Simulation summary

| formula | symmetry | functional | result |
|---|---|---|---|
| Sr2PtAl | R3m | PET-OMat-S (machine-learned potential) | conventional cell volume (hexagonal axes, 12 atoms) 411.6 Å³; volume per atom 34.30 Å³ |
| TiZr3Se8 | Pmm2 | PBE+U | volume of the conventional unit cell 286.8 Å³; number of formula units Z 1 |
| Ni2Nb5 | I4/mmm | GGA-PBEsol | unit cell volume 217.8 Å³; number of atoms in the cell 14 |
| CoMoO5P | C2/c | HSE | unit cell volume 374.4 Å³; number of atoms in the cell 32 |
| GdYb3V4O16 | C222 | r²SCAN | conventional cell volume (Z = 2) 627.8 Å³ |
| Si2CO6 | R-3 | r2SCAN+rVV10 | cell volume V (hexagonal axes, 162 atoms) 2360 Å³ |
| Al4SrO7 | C2/c | GGA-PBEsol | cell volume V 628.4 Å³; number of atoms in the cell 48; volume per atom 13.09 Å³ |
| HgPbS2 | P3m1 | PET-OMat-S (machine-learned potential) | cell volume (Z = 1) 125.7 Å³ |